Simulation summary

According to r2SCAN, La6MgGa [I4/mmm] has an avg. Bader vol. (La) of 34.9 Å^3, an avg. Bader vol. (Mg) of 26.0 Å^3 and an avg. Bader vol. (Ga) of 35.3 Å^3.
At the r2SCAN level, KCN [Cc] shows an avg. Bader vol. (K) of 21.9 Å^3, an avg. Bader vol. (C) of 19.7 Å^3 and an avg. Bader vol. (N) of 24.8 Å^3.
According to r2SCAN, NaCaY(SO4)3 [R3c] has an avg. Bader vol. (Na) of 10.2 Å^3, an avg. Bader vol. (Ca) of 11.8 Å^3, an avg. Bader vol. (Y) of 12.9 Å^3, an avg. Bader vol. (S) of 3.5 Å^3 and an avg. Bader vol. (O) of 17.9 Å^3.
According to r2SCAN+rVV10, C16H19NO2 [C2] has an avg. Bader vol. (C) of 10.4 Å^3, an avg. Bader vol. (H) of 6.0 Å^3, an avg. Bader vol. (O) of 17.1 Å^3 and an avg. Bader vol. (N) of 14.1 Å^3.
According to r2SCAN, Dy3CoGaS7 [P6_3] has an avg. Bader vol. (Dy) of 15.6 Å^3, an avg. Bader vol. (Co) of 10.5 Å^3, an avg. Bader vol. (Ga) of 11.4 Å^3 and an avg. Bader vol. (S) of 25.0 Å^3.
According to r2SCAN+rVV10, Mg2SnSe4 [Pnma] has an avg. Bader vol. (Mg) of 6.2 Å^3, an avg. Bader vol. (Sn) of 20.7 Å^3 and an avg. Bader vol. (Se) of 35.4 Å^3.
At the r2SCAN level, Zn5Ga [Amm2] shows an avg. Bader vol. (Zn) of 14.9 Å^3 and an avg. Bader vol. (Ga) of 16.7 Å^3.
According to r2SCAN, ScNb2 [I4/mmm] has an avg. Bader vol. (Sc) of 12.8 Å^3 and an avg. Bader vol. (Nb) of 23.8 Å^3.
According to r2SCAN, Ir3Cu [C2/m] has an avg. Bader vol. (Ir) of 14.9 Å^3 and an avg. Bader vol. (Cu) of 9.9 Å^3.
At the r2SCAN+rVV10 level, C15H10BrClO2S [P-1] shows an avg. Bader vol. (C) of 10.5 Å^3, an avg. Bader vol. (H) of 6.6 Å^3, an avg. Bader vol. (O) of 16.6 Å^3, an avg. Bader vol. (S) of 15.6 Å^3, an avg. Bader vol. (Br) of 34.8 Å^3 and an avg. Bader vol. (Cl) of 31.2 Å^3.
At the r2SCAN+rVV10 level, Ag3P2S8 [P-3m1] shows an avg. Bader vol. (Ag) of 17.6 Å^3, an avg. Bader vol. (P) of 9.9 Å^3 and an avg. Bader vol. (S) of 29.3 Å^3.
According to r2SCAN+rVV10, RbGdCuSe3 [Cmcm] has an avg. Bader vol. (Rb) of 27.4 Å^3, an avg. Bader vol. (Gd) of 17.0 Å^3, an avg. Bader vol. (Cu) of 14.4 Å^3 and an avg. Bader vol. (Se) of 35.1 Å^3.
At the r2SCAN level, Ti4Mo [I4/m] shows an avg. Bader vol. (Ti) of 14.7 Å^3 and an avg. Bader vol. (Mo) of 25.3 Å^3.
According to r2SCAN, Sr3CaRh [Ima2] has an avg. Bader vol. (Sr) of 34.6 Å^3, an avg. Bader vol. (Ca) of 37.2 Å^3 and an avg. Bader vol. (Rh) of 59.5 Å^3.
At the r2SCAN+rVV10 level, BaPaTaS6 [P-31c] shows an avg. Bader vol. (Ba) of 28.2 Å^3, an avg. Bader vol. (Pa) of 18.7 Å^3, an avg. Bader vol. (Ta) of 12.0 Å^3 and an avg. Bader vol. (S) of 32.0 Å^3.
At the r2SCAN level, Y3Sc7 [C2/m] shows an avg. Bader vol. (Y) of 25.8 Å^3 and an avg. Bader vol. (Sc) of 28.4 Å^3.
At the r2SCAN+rVV10 level, La4O [Pm-3m] shows an avg. Bader vol. (La) of 31.3 Å^3 and an avg. Bader vol. (O) of 12.8 Å^3.
According to r2SCAN, YRhZnGe2 [I-4m2] has an avg. Bader vol. (Y) of 15.8 Å^3, an avg. Bader vol. (Rh) of 20.0 Å^3, an avg. Bader vol. (Zn) of 13.1 Å^3 and an avg. Bader vol. (Ge) of 19.4 Å^3.
According to r2SCAN, LaY2ScIn4 [R-3m] has an avg. Bader vol. (La) of 25.0 Å^3, an avg. Bader vol. (Y) of 18.6 Å^3, an avg. Bader vol. (Sc) of 15.0 Å^3 and an avg. Bader vol. (In) of 34.1 Å^3.
According to r2SCAN, La2RuAu3Al4 [P-4m2] has an avg. Bader vol. (La) of 21.8 Å^3, an avg. Bader vol. (Ru) of 26.1 Å^3, an avg. Bader vol. (Au) of 32.3 Å^3 and an avg. Bader vol. (Al) of 8.8 Å^3.
According to r2SCAN+rVV10, Ca2InCl5 [Cmcm] has an avg. Bader vol. (Ca) of 13.1 Å^3, an avg. Bader vol. (In) of 32.2 Å^3 and an avg. Bader vol. (Cl) of 33.4 Å^3.
At the r2SCAN level, YFe9Al2 [P4/mbm] shows an avg. Bader vol. (Y) of 14.8 Å^3, an avg. Bader vol. (Fe) of 14.3 Å^3 and an avg. Bader vol. (Al) of 11.7 Å^3.
At the r2SCAN level, FeNi2Pt [I-4m2] shows an avg. Bader vol. (Fe) of 9.9 Å^3, an avg. Bader vol. (Ni) of 10.8 Å^3 and an avg. Bader vol. (Pt) of 17.5 Å^3.
According to r2SCAN, TlCuMnTeSe2 [P21/m] has an avg. Bader vol. (Tl) of 30.6 Å^3, an avg. Bader vol. (Cu) of 13.3 Å^3, an avg. Bader vol. (Mn) of 11.4 Å^3, an avg. Bader vol. (Te) of 34.6 Å^3 and an avg. Bader vol. (Se) of 27.5 Å^3.
According to r2SCAN, La4Ni2InB6 [R-3m] has an avg. Bader vol. (La) of 22.4 Å^3, an avg. Bader vol. (Ni) of 13.9 Å^3, an avg. Bader vol. (In) of 37.7 Å^3 and an avg. Bader vol. (B) of 8.6 Å^3.
According to r2SCAN, Ag2AlCr2S6 [C2/m] has an avg. Bader vol. (Ag) of 27.0 Å^3, an avg. Bader vol. (Al) of 4.4 Å^3, an avg. Bader vol. (Cr) of 9.3 Å^3 and an avg. Bader vol. (S) of 24.5 Å^3.
According to r2SCAN+rVV10, Rb2PbCl2F4 [I4/mmm] has an avg. Bader vol. (Rb) of 28.0 Å^3, an avg. Bader vol. (Pb) of 14.0 Å^3, an avg. Bader vol. (Cl) of 36.5 Å^3 and an avg. Bader vol. (F) of 17.4 Å^3.
At the r2SCAN level, Ba2AmSbO6 [R-3] shows an avg. Bader vol. (Ba) of 23.3 Å^3, an avg. Bader vol. (Am) of 16.8 Å^3, an avg. Bader vol. (Sb) of 8.9 Å^3 and an avg. Bader vol. (O) of 14.1 Å^3.
According to r2SCAN, Eu2Mg(BO3)2 [C2/m] has an avg. Bader vol. (Eu) of 17.1 Å^3, an avg. Bader vol. (Mg) of 4.6 Å^3, an avg. Bader vol. (B) of 1.5 Å^3 and an avg. Bader vol. (O) of 13.7 Å^3.
According to r2SCAN, Zr8Co2Rh [C2/m] has an avg. Bader vol. (Zr) of 18.0 Å^3, an avg. Bader vol. (Co) of 22.2 Å^3 and an avg. Bader vol. (Rh) of 29.1 Å^3.
According to r2SCAN, Sr2Pt3AuAl4 [P-4m2] has an avg. Bader vol. (Sr) of 17.9 Å^3, an avg. Bader vol. (Pt) of 34.7 Å^3, an avg. Bader vol. (Au) of 28.2 Å^3 and an avg. Bader vol. (Al) of 8.4 Å^3.
According to r2SCAN+rVV10, Ba3AuP [P2_1/m] has an avg. Bader vol. (Ba) of 42.9 Å^3, an avg. Bader vol. (Au) of 45.9 Å^3 and an avg. Bader vol. (P) of 43.3 Å^3.